Computed values

| Compound | Symmetry | Method | Result |
|---|---|---|---|
| Zn₄Ni₁₅Fe | P4/mmm, No. 123 | DFT (r2SCAN) | average Bader volume of Fe 10.0 Å^3; average Bader volume of Ni 11.2 Å^3; average Bader volume of Zn 10.4 Å^3 |
| GaCsH₃ | P-1, No. 2 | DFT (r2SCAN) | average Bader volume of Cs 39.3 Å^3; average Bader volume of Ga 19.2 Å^3; average Bader volume of H 13.6 Å^3 |
| CuPtLaCa | Amm2, No. 38 | DFT (r2SCAN) | average Bader volume of Ca 15.0 Å^3; average Bader volume of La 24.0 Å^3; average Bader volume of Pt 32.2 Å^3; average Bader volume of Cu 25.9 Å^3 |
| Pb₃CaS₄ | Cmmm, No. 65 | r²SCAN+rVV10 | average Bader volume of Ca 13.8 Å^3; average Bader volume of Pb 24.1 Å^3; average Bader volume of S 29.4 Å^3 |
| Pb₅Ba₃ | Cmcm, No. 63 | DFT (r2SCAN) | average Bader volume of Ba 31.2 Å^3; average Bader volume of Pb 41.0 Å^3 |
| MnSc2O4 | Fd-3m | r²SCAN+U | average Bader volume of Mn 12.6 Å^3; average Bader volume of Sc 8.3 Å^3; average Bader volume of O 14.3 Å^3 |
| TcMg₃N₄ | Pmn2₁, No. 31 | DFT (r2SCAN) | average Bader volume of Mg 5.4 Å^3; average Bader volume of Tc 12.2 Å^3; average Bader volume of N 18.4 Å^3 |
| PbAu2S4 | I41/a | DFT (r2SCAN) | average Bader volume of Pb 23.3 Å^3; average Bader volume of Au 20.4 Å^3; average Bader volume of S 23.1 Å^3 |
| Y₂SrTe₄ | Pnma, No. 62 | r²SCAN+rVV10 | average Bader volume of Sr 21.0 Å^3; average Bader volume of Y 16.4 Å^3; average Bader volume of Te 46.3 Å^3 |
| Cu(BF4)F | C2/c | r²SCAN+U | average Bader volume of Cu 9.0 Å^3; average Bader volume of B 1.0 Å^3; average Bader volume of F 14.5 Å^3 |
| Ta2Ir2GaSb | I-42d | DFT (r2SCAN) | average Bader volume of Ta 14.9 Å^3; average Bader volume of Ir 23.9 Å^3; average Bader volume of Ga 14.9 Å^3; average Bader volume of Sb 20.9 Å^3 |
| RbGeSbSe3 | P21/m | r²SCAN+rVV10 | average Bader volume of Rb 28.2 Å^3; average Bader volume of Ge 19.3 Å^3; average Bader volume of Sb 21.3 Å^3; average Bader volume of Se 35.5 Å^3 |